[GGA-PBEsol] ZrSrO2Se (P4mm, #99): long-wavelength refractive index (mean over directions) = 2.298, birefringence (extraordinary less ordinary index) = 0.219
[r2SCAN meta-GGA] Mg4Y2C3Se (P21/m, #11): volume = 19 Å³/atom
[r2SCAN meta-GGA] Y4GePS2 (P2/m): elastic constant (C46) = 16.8 GPa
[GGA-PBEsol] δ-SnAu, +1% uniaxial deformation along [0001], cell otherwise fixed: density of states within about 0.2 eV of the Fermi level = 0.332 states/eV per atom, mean Fermi velocity = 11.51 10⁵ m/s, energy relative to the unstrained cell = 1.222 meV/atom, uniaxial stress, positive in tension = 1.644 GPa
[r2SCAN meta-GGA] Zr7As4 (C2/m, #12): shear modulus = 61.0 GPa, Young's modulus = 159 GPa, Poisson ratio = 0.30, density = 7.08 g/cm³, hydrostatic bulk modulus = 133 GPa, universal anisotropy index = 0.87
[r2SCAN meta-GGA] CoBaGe2 (Cmcm, #63): field gradient Vzz (Ba) = 1.69 ×10²¹ V/m², field gradient's asymmetry (Ba) = 0.36, quadrupole coupling size (Ba) = 9.67 MHz, highest NQR line (Ba) = 4.94 MHz, field gradient Vzz (Co) = 1.48 ×10²¹ V/m², field gradient's asymmetry (Co) = 0.55
[r2SCAN+U] La15Cu16AlO48 (R3): magnetic moment = 0.0 μB/atom
[HSE06 hybrid DFT] marcasite-type ruthenium dinitride, 3 GPa: lowest optical phonon at the zone centre (negative if imaginary) = 155.9 cm⁻¹
[r2SCAN meta-GGA] Fe5Pd5Pt2 (C2/m): electrons per atom (filled shells, Fe 3d) = 6.5, band centre from the Fermi level (filled shells, Fe 3d) = -3.41 eV, electrons per atom (filled shells, Pd 4d) = 9.3, band centre from the Fermi level (filled shells, Pd 4d) = -3.13 eV, electrons per atom (filled shells, Pt 5d) = 9.1, band centre from the Fermi level (filled shells, Pt 5d) = -3.58 eV
[r2SCAN+rVV10] GeSe2F5 (C2/m, #12): electrons per atom (filled shells, Ge 4s) = 0.5, band centre from the Fermi level (filled shells, Ge 4s) = -9.63 eV, electrons per atom (filled shells, Ge 4p) = 0.7, band centre from the Fermi level (filled shells, Ge 4p) = -6.78 eV, electrons per atom (filled shells, Se 4p) = 3.4, band centre from the Fermi level (filled shells, Se 4p) = -3.48 eV
[r2SCAN meta-GGA] CuAu4Al2 (R-3m): unscreened plasma energy of free electrons = 7.13 eV, least unscreened plasma energy over polarisations = 5.42 eV, plasmonic quality −ε1/ε2 at 633 nm = 1.8, sunlight absorbed by an opaque piece = 21 %, daylight through a 10 nm film = 35 %, mean interband ε2 from 800 to 2500 nm = 60
[r2SCAN+rVV10] HoCsGeSe3 (P21/m, #11): electron effective mass = 0.44 m_e
[r2SCAN meta-GGA] Ti3Co4In (R-3m): interband ε2 (0.5 eV) = 51, interband ε2 (0.75 eV) = 21, interband ε2 (1 eV) = 13, interband ε2 (1.25 eV) = 13, interband ε2 (1.5 eV) = 19, interband ε2 (2 eV) = 28
[HSE06 hybrid DFT] LaFeO4 (P-1, #2): calculated band gap = 3.4 eV
[r2SCAN meta-GGA] Sn2PSe (R-3m): interband ε2 (0.5 eV) = 14, interband ε2 (0.75 eV) = 3.1, interband ε2 (1 eV) = 1.2, interband ε2 (1.25 eV) = 1.2, interband ε2 (1.5 eV) = 10, interband ε2 (2 eV) = 47
[r2SCAN meta-GGA] Zn4SeS3 (R3m, #160), at a temperature of 300 K: cubic forces at classical thermal displacements percent of harmonic = 21, four phonon percent of heat carrying phonons scattering = 15, tunnelling percent of conductivity = 2
[PET-MAD-S 1.6 (machine-learned potential)] Bi4HgZnRb4Cs4 (C2/m, #12): transverse speed of sound in a polycrystal = 0.935 km/s, elastic Debye temperature = 82.21 K
[r2SCAN+rVV10] C5H4BrNO3 (Pna21, #33): electron density of states mass = 10 m_e, effective density of conduction states at 300 K = 7.9e+20 per cm³, distance to the next conduction band = 0.00 eV, hole mass = 17 m_e, hole density of states mass = 14 m_e, effective density of valence states at 300 K = 1.4e+21 per cm³
[r2SCAN + spin-orbit coupling] C28H24O4S4 (P-1, #2): valence spin splitting = 0.00 meV, valence spin splitting coefficient α = 0.00 eV Å, conduction spin splitting = 0.00 meV, conduction spin splitting coefficient α = 0.00 eV Å
[HSE06 + spin-orbit coupling] half-Heusler ScPdBi (F-43m), holes: highest power factor over relaxation time (300 K) = 5.2 ×10¹⁰ W/(m K² s), highest power factor over relaxation time (600 K) = 14 ×10¹⁰ W/(m K² s), highest power factor over relaxation time (900 K) = 25 ×10¹⁰ W/(m K² s)
[r2SCAN+rVV10] GaSiAsS (P3m1, #156), at a temperature of 600 K: median speed (heat carriers along the worst direction) = 1.2 km/s, median lifetime (heat carriers along the worst direction) = 44 ps
[r2SCAN meta-GGA] YAu2S4O16 (C2/m, #12): bulk modulus = 45 GPa
[r2SCAN+U] NiCs2O4 (Pnma, #62), (101) slab, non-spin-polarized: surface ionization energy = 4.7 eV
[M06-2X] HgK2Rb2P2 (R-3m, #166): calculated band gap = 2.9 eV